Computed values

At the r2SCAN with HSE06 band edges level, Ni on In's site in InSbO4 (P21/c) shows an emission width at 300 K (electron capture at charge +1) of 0.59 eV.
According to r2SCAN+rVV10 with HSE06 band edges, a Si antisite on the Al site (Si_{Al}) in Al2SiTe (I-42d, tetragonal) has an emission width at 300 K (hole capture at charge -1) of 0.41 eV.
At the r2SCAN+rVV10 with HSE06 band edges level, an O atom occupying a Te lattice site (O_{Te}) in digallium tritelluride (Ga2Te3) (Cc, monoclinic) (crystallographic site 4a located at 0.13, 0.42, 0.36) shows an emission width at 300 K (hole capture at charge -2) of 0.30 eV.
According to DD-RSH-CAM, Fe in an interstitial position (Fe_{i}) in trigonal yttrium oxyfluoride (remark: further charges may be stable) has an emission width at 300 K (hole capture at charge +1) of 0.68 eV.
According to HSE06, a Nb antisite on the In site (Nb_{In}) in wolframite indium niobate has an emission width at 300 K (hole capture at charge +1) of 0.69 eV.
At the r2SCAN with HSE06 band edges level, a Mg atom occupying an Y lattice site (Mg_{Y}) in X2 phase yttrium monosilicate (Wyckoff site 8f, x = 0.14, y = 0.12, z = 0.84) (remark: further charges may be stable) shows an emission width at 300 K (electron capture at charge 0) of 0.75 eV.
At the r2SCAN with HSE06 band edges level, Sn on Bi's site in Bi3SbO7 (P-1) (site 2i at 0.26 0.54 0.37) shows an emission width at 300 K (electron capture at charge 0) of 0.63 eV.
At the r2SCAN with HSE06 band edges level, H in an interstitial position (H_{i}) in potassium tetrathionate (KS2O3) (Cc, monoclinic) shows an emission width at 300 K (hole capture at charge -1) of 0.56 eV.